First-principles data

When HfO2 covered by crystalline Ca is calculated with r²SCAN with HSE06 band edges (remark: a learned potential made the glass; doubtful), the Schottky barrier height for holes is 4.625 eV.
We ran r²SCAN with HSE06 band edges on Al2O3 covered by crystalline CrNb, with 2 interfacial O atoms per nm² (remark: a learned potential made the glass; doubtful) and found that its Schottky barrier height for holes is 4.406 eV.
When HfSiO4 covered by NbNi is calculated with r²SCAN with HSE06 band edges (remark: a learned potential made the glass; doubtful), the Schottky barrier height for holes is 4.324 eV.
We ran r²SCAN with HSE06 band edges on ZrO2 covered by crystalline Zr3HfN4 (remark: a learned potential made the glass; doubtful) and found that its Schottky barrier height for holes is 4.287 eV.
We ran r²SCAN with HSE06 band edges on ReRu on amorphous HfO2 (remark: a learned potential made the glass; doubtful) and found that its Schottky barrier height for holes is 3.522 eV.
We ran r²SCAN with HSE06 band edges on Ge(001) covered by GeO2 (remark: a learned potential made the glass; this method missed its lab check) and found that its hole injection barrier is 3.08 eV and its internal photoemission barrier is 1.71 eV. As measured, the interface of Ge with GeO2 has a valence band offset of 3.8 eV (Ge's edge is the higher).
We ran r²SCAN with HSE06 band edges on HfSiO4 covered by crystalline VW, with 7 interfacial O atoms per nm² (remark: a learned potential made the glass; doubtful) and found that its Schottky barrier height for holes is 3.96 eV.
When HfO2 covered by crystalline CdZr is calculated with r²SCAN with HSE06 band edges (remark: a learned potential made the glass; doubtful), the Schottky barrier height for holes is 4.373 eV.
We ran r²SCAN+rVV10 with HSE06 band edges on P63/mmc NiSb(0001) on P3221 CaIr2P2(0001) (remark: this method failed a lab check: a barrier's change between two metals on one substrate) and found that its Schottky barrier height for holes is 0.22 eV.
When GaN covered by Ba2Nb2O7 is calculated with r²SCAN with hybrid band edges (remark: a learned potential made the glass), the hole injection barrier is 1.182 eV.
When HfSiO4 covered by crystalline HfMoC2, with 7 interfacial O atoms per nm² is calculated with r²SCAN with HSE06 band edges (remark: a learned potential made the glass; doubtful), the Schottky barrier height for holes is 4.346 eV.
When ZrO2 covered by Co3Mo is calculated with r²SCAN with HSE06 band edges (remark: a learned potential made the glass; doubtful), the Schottky barrier height for holes is 3.616 eV.
When Fm-3m TiN(100)/C2/c Bi2Se3O10(11-1) is calculated with r²SCAN+rVV10 with HSE06 band edges (remark: this method failed a lab check: a barrier's change between two metals on one substrate), the Schottky barrier height for holes is 4.16 eV.
When HfO2 covered by crystalline Ti3ZrC4, with 7 interfacial O atoms per nm² is calculated with r²SCAN with HSE06 band edges (remark: a learned potential made the glass; doubtful), the Schottky barrier height for holes is 4.124 eV.
When ZrO2 covered by AlCu is calculated with r²SCAN with HSE06 band edges (remark: a learned potential made the glass; doubtful), the Schottky barrier height for holes is 4.21 eV.
We ran r²SCAN with hybrid band edges on amorphous B0.5Be0.5O0.91N0.23 on 4H-SiC (remark: a learned potential made the glass) and found that its hole injection barrier is 2.174 eV.